Task: estimate the r2SCAN with HSE06 band edges result for a V(Ga) center in Ga2SeSi in I-42d, no. 122 (optimal growth conditions for forming the defect).
Answer: formation energy with Fermi level at valence band top (charge +3) 2.61 eV, formation energy with Fermi level at valence band top (charge +2) 2.29 eV, formation energy with Fermi level at valence band top (charge +1) 1.99 eV, formation energy with Fermi level at valence band top (charge -1) 2.72 eV, formation energy with Fermi level at valence band top (charge -2) 4.16 eV and formation energy with Fermi level at valence band top (charge -3) 5.80 eV